BaCaRh4In2 (P2/m) was studied in PET-OMat-S (machine-learned potential), where its unit cell volume equals 200.4 Å³ and its number of atoms in the cell equals 8. Ga2AlSb3 (I-4m2) was studied in MACE-MPA-0 (machine-learned potential), where its unit cell volume equals 357.8 Å³ and its number of atoms in the cell equals 12. CdZnGa3As3S2 (Cmc2_1) was studied in r2SCAN, where its unit cell volume (Z = 4) equals 903.6 Å³. AgCu2PSe4 (I-4) was studied in HSE06+D3, where its unit cell volume (16 atoms) equals 338.4 Å³. LiPF6 (R-3) was studied in PBE+D4, where its unit cell volume (hexagonal axes) equals 264.8 Å³ and its number of atoms in the cell equals 24. Within r2SCAN+D3(BJ), anatase TiO2 (I41/amd) is found to have a unit cell volume (12 atoms) of 136.4 Å³. Within PBEsol, Sc2ZrAs3 (I4/mmm) is found to have a unit cell volume (12 atoms) of 237.3 Å³. LaMgGeBr (R-3m) was studied in r2SCAN+rVV10, where its unit cell volume (hexagonal axes, Z = 6) equals 689.8 Å³.